Computed values

La$_4$SnPb$_3$O$_4$ (lanthanum tin lead oxide) (I4mm) by DFT-PBEsol → lowest zone-centre optic mode frequency (negative when imaginary) 31.89 cm-1
NaCa$_2$ScCl$_8$ (sodium calcium scandium chloride) (P2/m) by r2SCAN+rVV10 shifted to the HSE06 gap → refractive index at 35° from [001] at a wavelength of 589 nm 1.72, refractive index at 589 nm for light polarized at 35° to a 1.74, b-axis refractive index at 589 nm 1.75
PtIn4 (I4/mmm) by DFT-r2SCAN → number of electrons in occupied 5d states per Pt atom 9.0, mean energy of the filled platinum 5d states measured from the Fermi level -3.56 eV, number of electrons in occupied 5s states per In atom 1.1, mean energy of the filled indium 5s states measured from the Fermi level -5.43 eV, number of electrons in occupied 5p states per In atom 1.9, mean energy of the filled indium 5p states measured from the Fermi level -3.16 eV
BaMgAs$_2$ (barium magnesium arsenide) (Fmm2), electrons as charge carriers by r2SCAN with spin–orbit coupling (remark: The undoped crystal's own electrons and holes change the coefficient by 10 μV/K or more up to 10¹⁹ per cm³ at 300 K, up to 10¹⁹ at 600 K and up to 10²⁰ at 900 K, and the second set's often at heavier doping and lower temperature too. Those values hang on the gap, and on giving electrons and holes the same relaxation time. r2SCAN usually makes a gap too narrow. HSE06 gives these bands a gap of 0.12 eV) → peak thermoelectric power factor per relaxation time at 300 K 11 ×10¹⁰ W/(m K² s), peak thermoelectric power factor per relaxation time at 600 K 22 ×10¹⁰ W/(m K² s), peak thermoelectric power factor per relaxation time at 900 K 40 ×10¹⁰ W/(m K² s)
AlF$_3$ (10-11) [R-3c]/CaPdF$_6$ (01-12) [R-3] interface by r2SCAN+rVV10 with HSE06 band edges → ΔE$_v$ (AlF$_3$ relative to CaPdF$_6$) -1.80 eV, ΔE$_c$ (AlF$_3$ relative to CaPdF$_6$) 4.51 eV
ThWO$_4$(TeO$_3$) (P2$_1$/c), at 600 K by DFT-r2SCAN → frequency at which the normalised accumulated lattice thermal conductivity reaches 50% 64 cm-1, frequency at which the normalised accumulated lattice thermal conductivity reaches 90% 481 cm-1
Ca2RuCoSn4 (Amm2) by MACE-MPA-0 (machine-learned potential) → E$_f$ -0.39 eV per atom
Ba3In2O5Cl2 (I4/mmm), holes by r2SCAN with spin–orbit coupling → Seebeck coefficient (1e+18 cm⁻³ doping, 900 K) 665 uV/K, Seebeck coefficient (1e+19 cm⁻³ doping, 900 K) 467 uV/K, Seebeck coefficient (1e+20 cm⁻³ doping, 900 K) 270 uV/K, Seebeck coefficient (1e+21 cm⁻³ doping, 900 K) 103 uV/K
Co-Ir compound Co$_3$Ir (Pmmm) by DFT-r2SCAN → ε$_2$ at 0.5 eV excluding the intraband (Drude) term 77, ε$_2$ at 0.75 eV excluding the intraband (Drude) term 57, ε$_2$ at 1 eV excluding the intraband (Drude) term 41, ε$_2$ at 1.25 eV excluding the intraband (Drude) term 34, ε$_2$ at 1.5 eV excluding the intraband (Drude) term 31, ε$_2$ at 2 eV excluding the intraband (Drude) term 25
Ti-Mn-Rh compound Ti$_3$Mn$_2$Rh (P4/mmm) by DFT-r2SCAN → reflectivity at 450 nm 53 %, reflectivity at 550 nm 54 %, reflectivity at 633 nm 55 %, reflectivity at 650 nm 55 %
Sr-Pd-Ga compound SrPd$_3$Ga$_4$ (P4/mmm) by DFT-r2SCAN → hyperbolic window width 0.00 eV, average interband ε₂ between 800 and 2500 nm 36
Fe3Ir5 (Cmmm) by DFT-r2SCAN → E$_f$ -0.12 eV per atom
ZrIr$_2$As$_2$ (zirconium iridium arsenide) (I4/mmm) by DFT-r2SCAN → lowest zone-centre optic mode frequency (negative when imaginary) -32.92 cm-1
Hf$_3$Te$_2$ (001) [I4/mmm] on a HfO$_2$ (010) [Pbca] substrate by r2SCAN+rVV10 with HSE06 band edges (remark: this method failed a lab check: a barrier's change between two metals on one substrate) → n-type Schottky barrier height 2.42 eV, p-type Schottky barrier height 3.59 eV
Ca$_2$Rh$_4$GeAs$_3$ (P-4m2) by DFT-r2SCAN → bare Drude plasma energy 3.74 eV, smallest eigenvalue of the unscreened plasma frequency tensor 2.29 eV, lowest plasmon energy 17.87 eV, negative of the ratio of the real to the imaginary part of the permittivity at 633 nm 0.57, solar energy absorption of an opaque layer 41 %, visible light transmittance of a 10 nm film 39 %
CrMn2InN (P4/mmm) by DFT-r2SCAN → Drude plasma energy ħΩ_p 2.24 eV, √⟨v_F²⟩ 2.31 ×10⁵ m/s, ρλ 25.4 ×10⁻¹⁶ Ω m², ħω_p,min 2.18 eV, max. plasma freq. 2.35 eV, best-axis ρλ 20.4 ×10⁻¹⁶ Ω m²